Simulation summary

r2SCAN meta-GGA run on orthorhombic GeMnO (Pmn21) finished: C44 = 59.4 GPa, C55 = 53.5 GPa, C66 = 36.0 GPa
r²SCAN+rVV10 shifted to the HSE06 gap run on C13H10ClNO2 (P-1) finished: threshold energy for direct absorption of 1 per micrometer = 3.02 eV, calculated absorption onset relative to the band gap = 0.08 eV, threshold energy for direct absorption of 10 per micrometer = 3.25 eV, 589 nm absorption coefficient due to k-conserving transitions = 0.00 per μm, ideal PCE at 0.5 μm absorber thickness (direct transitions only) = 4.2 %
r2SCAN meta-GGA run on hexagonal AuHf3Sb2Zr3 (P-62m) finished: hafnium 5d occupation number per atom = 3.1, EF-referenced center of mass of the occupied Hf 5d partial DOS = -1.93 eV, zirconium 4d occupation number per atom = 3.2, EF-referenced center of mass of the occupied Zr 4d partial DOS = -1.70 eV, gold 5d occupation number per atom = 9.3, EF-referenced center of mass of the occupied Au 5d partial DOS = -6.01 eV
WC run on BaSrCu4 (P6/mmm) finished: cell volume per atom = 22.2 Å3/atom
r2SCAN meta-GGA run on monoclinic Ba2MgPt2Sn3 (Cm) finished: cell volume per atom = 27.1 Å3/atom
r²SCAN+rVV10 run on NaNpSn2Cl8 (P-1) finished: CBM effective mass = 44.00 mₑ
HSE06 + SOC run on triclinic calcium pyrovanadate (P-1), electrons as charge carriers (remark: The electrons are so heavy that they may hop rather than move in bands, which the calculation assumes) finished: thermoelectric power (TEP) at 300 K with doping of 1e+18 per cubic centimetre = -821 μV/K, thermoelectric power (TEP) at 300 K with doping of 1e+19 per cubic centimetre = -623 μV/K, thermoelectric power (TEP) at 300 K with doping of 1e+20 per cubic centimetre = -424 μV/K, thermoelectric power (TEP) at 300 K with doping of 1e+21 per cubic centimetre = -226 μV/K
r2SCAN meta-GGA run on orthorhombic strontium orthostannate (Pbam), 300 K finished: size of cubic forces relative to harmonic forces in per cent for classical thermal motion = 17, percent 4-phonon contribution to τ⁻¹ of heat-carrying phonons = 5, coherence contribution to lattice thermal conductivity in percent = 3
r2SCAN meta-GGA run on tetragonal MnNi2(001) surface (I41/amd), film 5.4 angstroms in thickness finished: work function = 4.76 eV
DFT (PBEsol) run on rhombohedral CNbZr (R3m) (remark: without LO-TO splitting) finished: highest phonon wavenumber at q = 0 (without LO–TO splitting) = 624 cm^-1
r2SCAN meta-GGA run on tetragonal Ge3Pt4SiY2 (P-4m2) finished: zz component of the Y electric-field-gradient tensor in its principal axis system = 1.33 ×10²¹ V/m², electric field gradient asymmetry η at the yttrium nucleus = 0.40, electric field gradient asymmetry η at the silicon nucleus = 0.00
r²SCAN+U+rVV10 run on Cs2CuMnBr6 (P4/nmm) finished: energy above the hull (EAH) = 21 meV per atom, ρ = 4.79 g/cm^3
r2SCAN meta-GGA run on monoclinic Ga2Se2Te (Cc) finished: modulus of rigidity (G) = 22 GPa, elastic modulus = 55 GPa
r2SCAN meta-GGA run on orthorhombic InSr2 (Pnma) finished: energy above the hull (EAH) = 7 meV per atom, cohesive energy = 2.42 eV per atom, ρ = 4.08 g/cm^3
r2SCAN meta-GGA run on orthorhombic Mo2NiPd6 (Fmmm) finished: intraband plasma frequency = 3.47 eV, rms band velocity at the Fermi level = 2.84 ×10⁵ m/s, product of resistivity and mean free path = 13.7 ×10⁻¹⁶ Ω m², lowest plasma frequency ωp = 3.11 eV, maximum plasma frequency = 3.79 eV, ρλ product along the best axis = 11.6 ×10⁻¹⁶ Ω m²
EV93 run on MnFe3Ni8 (Fmmm), +4.5% shear strain between [001] and [010] finished: net spin moment = 1.38 Bohr magnetons per atom
r²SCAN+rVV10 run on Cu2O3 (R-3c) finished: maximum magnetic moment on an individual atom = 0.83 μ_B, saturation magnetization = 0.00 T, min(E_non-FM) − EFM = -136.8 meV per magnetic atom
r2SCAN meta-GGA run on orthorhombic Al2AsGa2N3 (Cmm2) finished: formation energy per atom = -0.64 eV per atom
HSE06 hybrid DFT run on orthorhombic NbPd2 (Immm), (100)-plane biaxial strain: -2% finished: lowest zone-center optical phonon frequency (negative if imaginary) = 145.2 cm^-1
r²SCAN + SOC run on tetragonal Ag2GeMgTe4 (I-42m) (remark: The undoped crystal's own electrons and holes change the coefficient by 10 μV/K or more up to 10¹⁸ per cm³ at 300 K, up to 10¹⁹ at 600 K and up to 10²⁰ at 900 K, and the second set's often at heavier doping and lower temperature too. Those values, of which some even have their sign reversed, hang on the gap, and on giving electrons and holes the same relaxation time. r2SCAN usually makes a gap too narrow. HSE06 gives these bands a gap of 0.60 eV) finished: electrical conductivity per relaxation time σ/τ of the undoped material at 300 K = 0.016 ×10¹⁸ per Ω m s, electrical conductivity per relaxation time σ/τ of the undoped material at 600 K = 0.31 ×10¹⁸ per Ω m s, electrical conductivity per relaxation time σ/τ of the undoped material at 900 K = 1.2 ×10¹⁸ per Ω m s
r²SCAN + SOC run on orthorhombic barium perchlorate (Fddd), free holes (remark: The holes are so heavy that they may hop rather than move in bands, which the calculation assumes) finished: thermoelectric power (TEP) at 600 K with doping of 1e+18 per cubic centimetre = 842 μV/K, thermoelectric power (TEP) at 600 K with doping of 1e+19 per cubic centimetre = 643 μV/K, thermoelectric power (TEP) at 600 K with doping of 1e+20 per cubic centimetre = 445 μV/K, thermoelectric power (TEP) at 600 K with doping of 1e+21 per cubic centimetre = 246 μV/K
r²SCAN+SOC run on LiSmAg2P2 (P-3m1) finished: calculated bandgap energy = 0.00 eV
r2SCAN meta-GGA run on CaMg5S6 (C2/m) finished: energy above the hull (EAH) = 22 meV per atom, cohesive energy = 4.15 eV per atom, ρ = 2.64 g/cm^3
DFT (PBEsol) run on trigonal Ga2Ir2Si (P-3m1) finished: net spin moment = 0.00 Bohr magnetons per atom